First-principles data

LaMoO$_{4}$ in C2/c, monoclinic, (010) slab, outermost layer 2 O, subsurface La, from the bulk band edges by r²SCAN+U => surface EA 4.0 eV
CuPd$_{5}$Y$_{6}$ in Cmmm, orthorhombic by r2SCAN meta-GGA => unscreened Drude plasma energy 5.52 eV, minimum Drude plasma frequency over polarization directions 5.39 eV, ħω of the lowest plasmon 11.22 eV, Q$_{LSP}$ (−ε′/ε″) at 633 nm 0.62, percentage of solar radiation absorbed by an opaque slab 39 %, daylight transmittance of a 10 nm film 50 %